At the WC level, FePb [#191] (remark: another spin order may be lower) shows a net moment of 2.24 μB/formula unit.
At the r2SCAN level, Lu2BeO4 [Pnma] shows a total magnetic moment of 0.00 μB/formula unit.
At the r2SCAN level, ScMnCu [P4122] shows a total magnetic moment of 0.00 μB per formula unit.
At the r2SCAN+D3 level, IrSI [F-43m] shows a magnetic moment of 0.00 μB/formula unit.
At the r2SCAN level, Ir3Sn5Ta [#156] shows a net magnetic moment of 0.00 μB/formula unit.
According to r2SCAN+rVV10, O7Ti2W [#14] has a total magnetic moment per formula unit of 0.00 μB.
According to r2SCAN, AgBaPb [#187] has a magnetic moment per formula unit of 0.00 μB.
At the HSE06 level, Cl3O3Ta2 [#65] shows a total magnetic moment per formula unit of 0.00 μB.
According to AM05, Cu2FeMnTe4 [#111] (remark: not the ground state) has a total magnetic moment of 5.41 μB/formula unit.
According to r2SCAN, CsO7P2Sb [#5] has a net moment of 0.00 μB/formula unit.
According to r2SCAN+rVV10, CeCsHgTe3 [#63] has a magnetic moment of 0.00 μB per formula unit.
According to r2SCAN+rVV10, chalcopyrite CdSiAs2 [I-42d] has a magnetic moment of 0.00 μB/formula unit.
According to SCAN, hexagonal CrH [#194] (remark: in its own antiferromagnetic order) has a magnetic moment of 0.00 μB/formula unit.
At the PBE+U level, NaO12V7 [#148] (remark: another spin order may be lower) shows a net moment per formula unit of 12.0 μB.
According to PBE, D03-ordered AlFe3 has a total magnetic moment of 5.97 μB per formula unit.
At the r2SCAN level, BeHf2P2 [#194] shows a net magnetic moment of 0.00 μB/formula unit.
According to r2SCAN, O8PReTh [#119] has a magnetic moment of 0.00 μB/formula unit.
According to PBEsol, NRuSr [#131] has a total spin moment per formula unit of 0.00 μB.
According to r2SCAN, IrLaNdO6Rh [#4] (remark: 4f moments left out) has a magnetic moment of 0.00 μB per formula unit.
According to r2SCAN+U, CoO6Rh3 [#160] (remark: the magnetic order is undecided) has a total magnetic moment per formula unit of 0.00 μB.
According to r2SCAN+rVV10, Al12CaO27Si4 [#147] has a net magnetic moment of 0.00 μB/formula unit.
At the r2SCAN+U level, CrMo2O8Rb [#147] shows a total spin moment of 3.0 μB per formula unit.
According to PBE, orthorhombic AgInS2 has a net moment of 0.00 μB/formula unit.
According to PBEsol, CsMg2Au4 [P4/mmm] has a total magnetic moment of 0.00 μB/formula unit.